{"formula": "Hf3Zr3CoBi2", "sg": "P-62m", "case": "-0.5% biaxial strain in the (0001) plane", "xc": "r²SCAN", "calculated band-gap energy [eV]": 0.00}
{"formula": "2H-MoTe2", "sg": "P63/mmc", "xc": "HSE", "calculated band-gap energy [eV]": 1.20, "expt.": "band gap = 1.0 eV (single crystal, resistivity versus temperature)"}
{"formula": "rhombohedral Hg2Li2PSb", "sg": "R3m", "xc": "BLYP", "calculated band-gap energy [eV]": 0.00}
{"formula": "BaBeNpS4", "sg": "P21/m", "xc": "HSE", "calculated band-gap energy [eV]": 1.35}
{"formula": "monoclinic C6H5OF", "sg": "P21", "xc": "HSE06+D3", "calculated band-gap energy [eV]": 4.97}
{"formula": "trigonal Al4Ga2N5P", "sg": "P3m1", "xc": "optB88-vdW", "calculated band-gap energy [eV]": 0.00}
{"formula": "orthorhombic Ba3SiTe5", "sg": "Pnma", "xc": "HSE", "calculated band-gap energy [eV]": 1.88}
{"formula": "sulvanite Cu3NbTe4", "xc": "HSE", "calculated band-gap energy [eV]": 0.37}